Simulation summary

Sr₂MgP₂ [Cmc2₁], holes in the valence band
functional: HSE06 + spin-orbit coupling
highest power factor over relaxation time (300 K): 9.5 ×10¹⁰ W/(m K² s)
highest power factor over relaxation time (600 K): 24 ×10¹⁰ W/(m K² s)
highest power factor over relaxation time (900 K): 37 ×10¹⁰ W/(m K² s)

Sc2Ge2O7 [Fd-3m], electrons
functional: r²SCAN + spin-orbit coupling
highest power factor over relaxation time (300 K): 23 ×10¹⁰ W/(m K² s)
highest power factor over relaxation time (600 K): 30 ×10¹⁰ W/(m K² s)
highest power factor over relaxation time (900 K): 32 ×10¹⁰ W/(m K² s)

ZrO₂ [P4₂/nmc], mobile electrons
functional: HSE06 + spin-orbit coupling
highest power factor over relaxation time (300 K): 4.4 ×10¹⁰ W/(m K² s)
highest power factor over relaxation time (600 K): 19 ×10¹⁰ W/(m K² s)
highest power factor over relaxation time (900 K): 42 ×10¹⁰ W/(m K² s)

Li₃(TeO₃)(OH) [P2₁/m], mobile electrons
functional: HSE06 + spin-orbit coupling
highest power factor over relaxation time (300 K): 12 ×10¹⁰ W/(m K² s)
highest power factor over relaxation time (600 K): 24 ×10¹⁰ W/(m K² s)
highest power factor over relaxation time (900 K): 35 ×10¹⁰ W/(m K² s)

Sr₂CaMgSe₄ [P2/m], holes in the valence band
functional: HSE06 + spin-orbit coupling
highest power factor over relaxation time (300 K): 5.3 ×10¹⁰ W/(m K² s)
highest power factor over relaxation time (600 K): 15 ×10¹⁰ W/(m K² s)
highest power factor over relaxation time (900 K): 26 ×10¹⁰ W/(m K² s)

Sc₂TeS₂ [Immm], holes in the valence band
functional: r²SCAN + spin-orbit coupling
remark: The undoped crystal's own electrons and holes change the coefficient by 10 μV/K or more up to 10¹⁸ per cm³ at 900 K, and the second set's often at heavier doping and lower temperature too. Those values hang on the gap, and on giving electrons and holes the same relaxation time. r2SCAN usually makes a gap too narrow. HSE06 gives these bands a gap of 1.43 eV
highest power factor over relaxation time (300 K): 6.2 ×10¹⁰ W/(m K² s)
highest power factor over relaxation time (600 K): 19 ×10¹⁰ W/(m K² s)
highest power factor over relaxation time (900 K): 34 ×10¹⁰ W/(m K² s)

Ba₂Nb₂O₇ [Cmc2₁], mobile electrons
functional: HSE06 + spin-orbit coupling
highest power factor over relaxation time (with a coefficient of at least 100 microvolt per K, 300 K): 5.0 ×10¹⁰ W/(m K² s)

Ge₃TeSe₂ [P3m1], mobile electrons
functional: r²SCAN + spin-orbit coupling
remark: The undoped crystal's own electrons and holes change the coefficient by 10 μV/K or more up to 10¹⁸ per cm³ at 600 K and up to 10¹⁹ at 900 K, and the second set's often at heavier doping and lower temperature too. Those values hang on the gap, and on giving electrons and holes the same relaxation time. r2SCAN usually makes a gap too narrow. HSE06 gives these bands a gap of 0.55 eV
highest power factor over relaxation time (300 K): 19 ×10¹⁰ W/(m K² s)

MgAs₄ [P4₁2₁2], mobile electrons
functional: HSE06 + spin-orbit coupling
highest power factor over relaxation time (300 K): 8.3 ×10¹⁰ W/(m K² s)
highest power factor over relaxation time (600 K): 21 ×10¹⁰ W/(m K² s)
highest power factor over relaxation time (900 K): 41 ×10¹⁰ W/(m K² s)

BaNb2O4 [Pbcm], holes
functional: r²SCAN + spin-orbit coupling
remark: The undoped crystal's own electrons and holes change the coefficient by 10 μV/K or more up to 10¹⁸ per cm³ at 900 K, and the second set's often at heavier doping and lower temperature too. Those values hang on the gap, and on giving electrons and holes the same relaxation time. r2SCAN usually makes a gap too narrow
highest power factor over relaxation time (300 K): 3.0 ×10¹⁰ W/(m K² s)
highest power factor over relaxation time (600 K): 7.8 ×10¹⁰ W/(m K² s)
highest power factor over relaxation time (900 K): 14 ×10¹⁰ W/(m K² s)

Ca₂Pd₃O₈ [R3̄m], mobile electrons
functional: HSE06 + spin-orbit coupling
highest power factor over relaxation time (300 K): 24 ×10¹⁰ W/(m K² s)
highest power factor over relaxation time (600 K): 36 ×10¹⁰ W/(m K² s)
highest power factor over relaxation time (900 K): 39 ×10¹⁰ W/(m K² s)